{"compound": "ZrTa3V8", "space_group": "P3m1", "method": "r2SCAN", "remark": "metallic, and in good metals electrons carry most of the heat", "K/μ": 5.77, "longitudinal wave velocity [km s⁻¹]": 4.99, "transverse speed of sound [km s⁻¹]": 1.87, "Debye sound velocity vD [km s⁻¹]": 2.13, "Debye temperature θD [K]": 255, "κL,min [W/m·K]": 0.79}
{"compound": "Y2Cu2Ag", "space_group": "P4/mbm", "method": "r2SCAN", "remark": "metallic, and in good metals electrons carry most of the heat", "K/μ": 5.00, "longitudinal wave velocity [km s⁻¹]": 3.78, "transverse speed of sound [km s⁻¹]": 1.50, "Debye sound velocity vD [km s⁻¹]": 1.70, "Debye temperature θD [K]": 186, "κL,min [W/m·K]": 0.51}
{"compound": "CaInSnBi", "space_group": "Pmmm", "method": "r2SCAN+rVV10", "remark": "metallic, and in good metals electrons carry most of the heat", "K/μ": 3.58, "longitudinal wave velocity [km s⁻¹]": 2.95, "transverse speed of sound [km s⁻¹]": 1.33, "Debye sound velocity vD [km s⁻¹]": 1.50, "Debye temperature θD [K]": 148, "κL,min [W/m·K]": 0.34}
{"compound": "CoRuRh6", "space_group": "P4/mmm", "method": "r2SCAN", "remark": "metallic, and in good metals electrons carry most of the heat", "K/μ": 1.69, "longitudinal wave velocity [km s⁻¹]": 6.37, "transverse speed of sound [km s⁻¹]": 3.66, "Debye sound velocity vD [km s⁻¹]": 4.07, "Debye temperature θD [K]": 509, "κL,min [W/m·K]": 1.3}